DFT results

* hexagonal Fe3As (P63/mmc, hexagonal): r2SCAN magnetisation μ0M in r2SCAN 1.88 T